When O incorporated on the F sublattice in monoclinic F5 Ga1 In2 (space group No. 15) (site 4e at 0 0.84 0.25) is calculated with r2SCAN+rVV10 with HSE06 band edges, the ZPL position for electron capture by a center of charge 0 is 2.08 eV, the Franck–Condon relaxation energy on electron trapping by the 0 charge state is 1.41 eV, the average phonon energy ⟨ħω⟩ for electron trapping at a defect of charge 0 is 31 meV, the Huang–Rhys factor S (lower bound, electron capture, q = 0) is 45.5 and the classical energy barrier to non-radiative electron capture by the defect in charge state 0 is 0.08 eV. When Sm incorporated on the Cd sublattice in rhombohedral Al4 As4 Cd1 Se1 (space group No. 160) is calculated with r2SCAN with HSE06 band edges (remark: further charges may be stable), the zero-phonon line energy E_ZPL for capture of a hole by the defect with charge -1 is 2.01 eV, the reorganisation energy λ for hole capture by a centre of charge -1 is 0.39 eV, the avg. phonon energy (h⁺ capture at q = -1) is 21 meV, the lower bound on the Huang–Rhys factor S for hole capture in charge state -1 is 18.7, the classical energy barrier for hole capture by multiphonon emission at charge -1 is 1.67 eV and the Eem (radiative h⁺ capture, initial charge -1) is 1.62 eV. When S vacancy in PdGeS3 (space group C2/m) (site 4i at 0.42 0 0.71) is calculated with r2SCAN+rVV10 with HSE06 band edges, the zero-phonon line energy E_ZPL for capture of a hole by the defect with charge -1 is 1.73 eV, the reorganisation energy λ for hole capture by a centre of charge -1 is 0.29 eV, the avg. phonon energy (h⁺ capture at q = -1) is 31 meV, the lower bound on the Huang–Rhys factor S for hole capture in charge state -1 is 9.1, the classical energy barrier for hole capture by multiphonon emission at charge -1 is 1.83 eV and the Eem (radiative h⁺ capture, initial charge -1) is 1.45 eV. We ran r2SCAN with HSE06 band edges on Mn on Zn's site in Ca2ZnN2 (space group I4/mmm) (remark: further charges may be stable) and found that its ZPL position for electron capture by a center of charge +1 is 1.22 eV. When a F vacancy in tetragonal Ba1 Bi1 F1 Mg1 (space group No. 129) is calculated with r2SCAN+rVV10 with HSE06 band edges, the zero-phonon line energy E_ZPL for capture of a hole by the defect with charge 0 is 1.01 eV, the reorganisation energy λ for hole capture by a centre of charge 0 is 0.32 eV, the avg. phonon energy (h⁺ capture at q = 0) is 17 meV, the lower bound on the Huang–Rhys factor S for hole capture in charge state 0 is 18.4, the classical energy barrier for hole capture by multiphonon emission at charge 0 is 0.38 eV and the Eem (radiative h⁺ capture, initial charge 0) is 0.69 eV. When O vacancy in alpha-AgGaO2 (space group R-3m) is calculated with r2SCAN with HSE06 band edges (remark: further charges may be stable), the ZPL position for electron capture by a center of charge +2 is 1.11 eV, the Franck–Condon relaxation energy on electron trapping by the +2 charge state is 0.34 eV, the average phonon energy ⟨ħω⟩ for electron trapping at a defect of charge +2 is 42 meV, the Huang–Rhys factor S (lower bound, electron capture, q = +2) is 8.2, the classical energy barrier to non-radiative electron capture by the defect in charge state +2 is 0.44 eV and the free-to-bound emission peak (radiative electron capture, initial q = +2) is 0.77 eV. When a Si vacancy in triclinic Ca2 O10 Si2 Ti1 Zr1 (space group No. 2) is calculated with r2SCAN with HSE06 band edges (remark: further charges may be stable), the ZPL position for electron capture by a center of charge -3 is 2.47 eV, the Franck–Condon relaxation energy on electron trapping by the -3 charge state is 1.32 eV, the average phonon energy ⟨ħω⟩ for electron trapping at a defect of charge -3 is 58 meV, the Huang–Rhys factor S (lower bound, electron capture, q = -3) is 22.8, the classical energy barrier to non-radiative electron capture by the defect in charge state -3 is 0.25 eV and the free-to-bound emission peak (radiative electron capture, initial q = -3) is 1.15 eV. We ran r2SCAN with HSE06 band edges on vanadium incorporated on the Sn sublattice in kesterite Cu2BeSnSe4 and found that its zero-phonon line energy E_ZPL for capture of a hole by the defect with charge -1 is 0.69 eV, its reorganisation energy λ for hole capture by a centre of charge -1 is 0.06 eV, its Eem (radiative h⁺ capture, initial charge -1) is 0.63 eV and its emission linewidth at 300 K for hole capture by the -1 charge state is 0.13 eV. We ran r2SCAN with HSE06 band edges on antisite As on the Ge sublattice in chalcopyrite BeGeAs2 and found that its zero-phonon line energy E_ZPL for capture of a hole by the defect with charge 0 is 0.75 eV, its reorganisation energy λ for hole capture by a centre of charge 0 is 0.13 eV, its avg. phonon energy (h⁺ capture at q = 0) is 29 meV, its lower bound on the Huang–Rhys factor S for hole capture in charge state 0 is 4.4, its classical energy barrier for hole capture by multiphonon emission at charge 0 is 0.74 eV and its Eem (radiative h⁺ capture, initial charge 0) is 0.62 eV. We ran r2SCAN with HSE06 band edges on La incorporated on the Ba sublattice in rhombohedral B2 Ba2 Mg1 O6 (space group No. 166) and found that its zero-phonon line energy E_ZPL for capture of a hole by the defect with charge 0 is 5.24 eV, its reorganisation energy λ for hole capture by a centre of charge 0 is 1.59 eV, its avg. phonon energy (h⁺ capture at q = 0) is 90 meV, its classical energy barrier for hole capture by multiphonon emission at charge 0 is 2.10 eV, its Eem (radiative h⁺ capture, initial charge 0) is 3.65 eV and its emission linewidth at 300 K for hole capture by the 0 charge state is 0.92 eV. When antisite Se on the B sublattice in monoclinic Ag2 B2 S3 Se1 (space group No. 5) is calculated with r2SCAN with HSE06 band edges, the ZPL position for electron capture by a center of charge 0 is 1.93 eV, the Franck–Condon relaxation energy on electron trapping by the 0 charge state is 0.58 eV, the free-to-bound emission peak (radiative electron capture, initial q = 0) is 1.35 eV and the spectral width of the emission at T = 300 K (e⁻ capture, initial q = 0) is 0.42 eV. We ran DD-RSH-CAM on F incorporated on the O sublattice in ceria (CeO2) (remark: further charges may be stable) and found that its zero-phonon line energy E_ZPL for capture of a hole by the defect with charge 0 is 3.34 eV, its reorganisation energy λ for hole capture by a centre of charge 0 is 1.03 eV, its avg. phonon energy (h⁺ capture at q = 0) is 64 meV, its lower bound on the Huang–Rhys factor S for hole capture in charge state 0 is 16.0, its classical energy barrier for hole capture by multiphonon emission at charge 0 is 1.30 eV and its Eem (radiative h⁺ capture, initial charge 0) is 2.32 eV.